DFT results

Rb4LiAg3F12 (Im-3m) was studied in r²SCAN, where its magnitude of C_Q(Li) equals 0.089 MHz, its highest Li NQR frequency equals 0.045 MHz, its silver electric field gradient (V_zz) equals -14.7 ×10²¹ V/m² and its quadrupole asymmetry parameter for silver equals 0.08. TiTa2W2Mo4 (C2/m) was studied in r²SCAN, where its magnitude of C_Q(Ta) equals 270 MHz, its highest Ta NQR frequency equals 56.1 MHz, its tungsten electric field gradient (V_zz) equals -1.70 ×10²¹ V/m² and its quadrupole asymmetry parameter for tungsten equals 0.42.